DFT results

We ran r2SCAN on H7MgNdNi4 in #216 and found that its ω_p is 1.89 eV, its root mean square (RMS) electron velocity on the Fermi surface is 1.81 ×10⁵ m/s and its electrical resistivity times electron MFP is 26.4 ×10⁻¹⁶ Ω m². When MgO12Rh3Y4 in #2 is calculated with r2SCAN, the ω_p is 1.02 eV, the root mean square (RMS) electron velocity on the Fermi surface is 1.15 ×10⁵ m/s, the electrical resistivity times electron MFP is 58.8 ×10⁻¹⁶ Ω m², the minimum plasma frequency is 0.60 eV, the max. plasma freq. is 1.33 eV and the electrical resistivity times electron mean free path (ρ·λ) for transport along the best axis is 39.0 ×10⁻¹⁶ Ω m². When Ag2Zn2Ga in C2/c is calculated with r2SCAN, the ω_p is 7.41 eV, the root mean square (RMS) electron velocity on the Fermi surface is 12.2 ×10⁵ m/s, the electrical resistivity times electron MFP is 11.5 ×10⁻¹⁶ Ω m², the minimum plasma frequency is 7.17 eV, the max. plasma freq. is 7.76 eV and the electrical resistivity times electron mean free path (ρ·λ) for transport along the best axis is 10.7 ×10⁻¹⁶ Ω m². We ran r2SCAN on Y2Cu4Zn3Al in P-4m2 and found that its ω_p is 5.72 eV, its root mean square (RMS) electron velocity on the Fermi surface is 6.20 ×10⁵ m/s, its electrical resistivity times electron MFP is 9.76 ×10⁻¹⁶ Ω m², its minimum plasma frequency is 4.32 eV, its max. plasma freq. is 6.31 eV and its electrical resistivity times electron mean free path (ρ·λ) for transport along the best axis is 7.99 ×10⁻¹⁶ Ω m². We ran r2SCAN on LaPt2Y2 in #127 and found that its ω_p is 3.08 eV, its root mean square (RMS) electron velocity on the Fermi surface is 3.04 ×10⁵ m/s, its electrical resistivity times electron MFP is 17.1 ×10⁻¹⁶ Ω m², its minimum plasma frequency is 3.05 eV, its max. plasma freq. is 3.14 eV and its electrical resistivity times electron mean free path (ρ·λ) for transport along the best axis is 15.6 ×10⁻¹⁶ Ω m². We ran r2SCAN on Ga2NiY2 in #12 and found that its ω_p is 2.91 eV, its root mean square (RMS) electron velocity on the Fermi surface is 3.60 ×10⁵ m/s, its electrical resistivity times electron MFP is 22.7 ×10⁻¹⁶ Ω m², its minimum plasma frequency is 1.67 eV, its max. plasma freq. is 3.97 eV and its electrical resistivity times electron mean free path (ρ·λ) for transport along the best axis is 12.2 ×10⁻¹⁶ Ω m². When LaSbTe in #62 is calculated with r2SCAN+rVV10, the ω_p is 0.63 eV, the root mean square (RMS) electron velocity on the Fermi surface is 3.50 ×10⁵ m/s, the electrical resistivity times electron MFP is 559 ×10⁻¹⁶ Ω m², the minimum plasma frequency is 0.34 eV, the max. plasma freq. is 0.81 eV and the electrical resistivity times electron mean free path (ρ·λ) for transport along the best axis is 405 ×10⁻¹⁶ Ω m². When Sc4SnN3 in P63/mmc is calculated with r2SCAN, the ω_p is 3.33 eV, the root mean square (RMS) electron velocity on the Fermi surface is 5.97 ×10⁵ m/s, the electrical resistivity times electron MFP is 27.0 ×10⁻¹⁶ Ω m², the minimum plasma frequency is 1.75 eV, the max. plasma freq. is 3.89 eV and the electrical resistivity times electron mean free path (ρ·λ) for transport along the best axis is 19.9 ×10⁻¹⁶ Ω m². We ran r2SCAN on CoGa3Zr2 in #8 and found that its ω_p is 1.74 eV, its root mean square (RMS) electron velocity on the Fermi surface is 2.09 ×10⁵ m/s, its electrical resistivity times electron MFP is 36.5 ×10⁻¹⁶ Ω m², its minimum plasma frequency is 1.47 eV, its max. plasma freq. is 1.99 eV and its electrical resistivity times electron mean free path (ρ·λ) for transport along the best axis is 29.9 ×10⁻¹⁶ Ω m². When Ag2Au2Zn in #36 is calculated with r2SCAN, the ω_p is 6.48 eV, the root mean square (RMS) electron velocity on the Fermi surface is 10.6 ×10⁵ m/s, the electrical resistivity times electron MFP is 13.2 ×10⁻¹⁶ Ω m², the minimum plasma frequency is 5.94 eV, the max. plasma freq. is 7.21 eV and the electrical resistivity times electron mean free path (ρ·λ) for transport along the best axis is 10.9 ×10⁻¹⁶ Ω m². When AuCaGa in #62 is calculated with r2SCAN, the ω_p is 4.03 eV, the root mean square (RMS) electron velocity on the Fermi surface is 5.63 ×10⁵ m/s, the electrical resistivity times electron MFP is 19.0 ×10⁻¹⁶ Ω m², the minimum plasma frequency is 3.20 eV, the max. plasma freq. is 4.55 eV and the electrical resistivity times electron mean free path (ρ·λ) for transport along the best axis is 16.2 ×10⁻¹⁶ Ω m². When Al4Co3Ti8 in #115 is calculated with r2SCAN, the ω_p is 1.80 eV, the root mean square (RMS) electron velocity on the Fermi surface is 1.73 ×10⁵ m/s, the electrical resistivity times electron MFP is 29.1 ×10⁻¹⁶ Ω m², the minimum plasma frequency is 1.06 eV, the max. plasma freq. is 2.07 eV and the electrical resistivity times electron mean free path (ρ·λ) for transport along the best axis is 22.4 ×10⁻¹⁶ Ω m².